According to r²SCAN, Zn₃La₃Si₂ (space group Cmcm, No. 63) has a per-atom electron population of the occupied La(5d) states of 2.4, an occupied La 5d band centre relative to EF of -1.77 eV, a per-atom electron population of the occupied La(4f) states of 0.1, an occupied La 4f band centre relative to EF of -1.47 eV, a per-atom electron population of the occupied Zn(3d) states of 9.9 and an occupied Zn 3d band centre relative to EF of -7.27 eV.
At the r2SCAN+rVV10 level, AmKSiS₄ (space group P2₁, No. 4) shows a per-atom electron population of the occupied K(3p) states of 6.0, a centroid of the occupied K 3p PDOS (E_VBM = 0) of -13.34 eV, a per-atom electron population of the occupied Am(6d) states of 1.9, a per-atom electron population of the occupied Am(5f) states of 6.3, a centroid of the occupied Am 5f PDOS (E_VBM = 0) of -0.80 eV and a per-atom electron population of the occupied Si(3p) states of 2.2.
At the r²SCAN level, CaRhAs2 (space group Pnma) shows a per-atom electron population of the occupied Rh(4d) states of 8.2, an occupied Rh 4d band centre relative to EF of -3.46 eV, a per-atom electron population of the occupied As(4s) states of 1.7, an occupied As 4s band centre relative to EF of -11.50 eV, a per-atom electron population of the occupied As(4p) states of 3.8 and an occupied As 4p band centre relative to EF of -3.71 eV.
At the r²SCAN level, Mn₅VNb₂B₂ (space group P4/mbm, No. 127) shows a per-atom electron population of the occupied B(2p) states of 2.8 and an occupied B 2p band centre relative to EF of -3.88 eV.
At the r²SCAN level, BaCa2LaRu (space group P4/mmm) shows a per-atom electron population of the occupied Ba(5p) states of 6.0, an occupied Ba 5p band centre relative to EF of -14.60 eV, a per-atom electron population of the occupied La(5d) states of 2.5, an occupied La 5d band centre relative to EF of -1.56 eV, a per-atom electron population of the occupied La(4f) states of 0.2 and an occupied La 4f band centre relative to EF of -1.40 eV.
At the r²SCAN level, SrLaPt2Ge4 (space group Amm2) shows a per-atom electron population of the occupied Ge(4s) states of 1.5, an occupied Ge 4s band centre relative to EF of -8.82 eV, a per-atom electron population of the occupied Ge(4p) states of 2.9 and an occupied Ge 4p band centre relative to EF of -3.26 eV.
According to r2SCAN+rVV10, C2H10Ga2Ge4N2O12 (space group P-1) has a per-atom electron population of the occupied N(2p) states of 3.9, a centroid of the occupied N 2p PDOS (E_VBM = 0) of -6.25 eV, a per-atom electron population of the occupied H(1s) states of 0.6, a centroid of the occupied H 1s PDOS (E_VBM = 0) of -5.26 eV, a per-atom electron population of the occupied Ga(4s) states of 0.5 and a centroid of the occupied Ga 4s PDOS (E_VBM = 0) of -5.31 eV.
At the r2SCAN+rVV10 level, C₄H₁₂AgCsN₂O₈S₄ (space group C2/c, No. 15) shows a per-atom electron population of the occupied Cs(5p) states of 6.0, a centroid of the occupied Cs 5p PDOS (E_VBM = 0) of -6.60 eV, a per-atom electron population of the occupied Ag(4d) states of 9.8, a centroid of the occupied Ag 4d PDOS (E_VBM = 0) of -1.69 eV, a per-atom electron population of the occupied C(2p) states of 3.4 and a centroid of the occupied C 2p PDOS (E_VBM = 0) of -5.09 eV.
According to r²SCAN, Mg4IrAg (space group C2/m) has a per-atom electron population of the occupied Ir(5d) states of 8.7, an occupied Ir 5d band centre relative to EF of -2.32 eV, a per-atom electron population of the occupied Ag(4d) states of 9.9 and an occupied Ag 4d band centre relative to EF of -5.40 eV.
According to r²SCAN, Er₅B₂O₆F₉ (space group C2/c, No. 15) has a per-atom electron population of the occupied Er(5d) states of 1.0, a centroid of the occupied Er 5d PDOS (E_VBM = 0) of -3.49 eV, a per-atom electron population of the occupied B(2p) states of 1.0, a centroid of the occupied B 2p PDOS (E_VBM = 0) of -4.24 eV, a per-atom electron population of the occupied O(2p) states of 4.9 and a centroid of the occupied O 2p PDOS (E_VBM = 0) of -2.30 eV.
According to r2SCAN+rVV10, Cd₂Cs₃Br₅Cl₂ (space group I4/mmm, No. 139) has a per-atom electron population of the occupied Cl(3p) states of 5.7 and a centroid of the occupied Cl 3p PDOS (E_VBM = 0) of -1.32 eV.
According to r²SCAN, LaCs₃F₆ (space group C2/m, No. 12) has a per-atom electron population of the occupied Cs(5p) states of 5.9, a centroid of the occupied Cs 5p PDOS (E_VBM = 0) of -4.83 eV, a per-atom electron population of the occupied La(5d) states of 1.0, a centroid of the occupied La 5d PDOS (E_VBM = 0) of -1.26 eV, a per-atom electron population of the occupied La(4f) states of 0.2 and a centroid of the occupied La 4f PDOS (E_VBM = 0) of -0.55 eV.
According to r²SCAN, Nd₂TeO₆ (space group P2₁2₁2₁, No. 19) has a per-atom electron population of the occupied O(2p) states of 4.9 and a centroid of the occupied O 2p PDOS (E_VBM = 0) of -1.78 eV.
According to r2SCAN+U, Bi4CoFe3O8(AsO4)4 (space group P-1) has a per-atom electron population of the occupied O(2p) states of 5.0 and an occupied O 2p band centre relative to EF of -3.23 eV.
According to r²SCAN, α-MnTe (space group P63/mmc) has a per-atom electron population of the occupied Mn(3d) states of 5.4, a centroid of the occupied Mn 3d PDOS (E_VBM = 0) of -3.59 eV, a per-atom electron population of the occupied Te(5s) states of 1.9, a centroid of the occupied Te 5s PDOS (E_VBM = 0) of -11.56 eV, a per-atom electron population of the occupied Te(5p) states of 4.9 and a centroid of the occupied Te 5p PDOS (E_VBM = 0) of -3.16 eV.
According to r2SCAN+U, SnPtNiO₆ (space group P4₂nm, No. 102) has a per-atom electron population of the occupied Ni(3d) states of 8.1, an occupied Ni 3d band centre relative to EF of -2.86 eV, a per-atom electron population of the occupied Pt(5d) states of 7.2, an occupied Pt 5d band centre relative to EF of -4.94 eV, a per-atom electron population of the occupied Sn(5s) states of 0.6 and an occupied Sn 5s band centre relative to EF of -6.83 eV.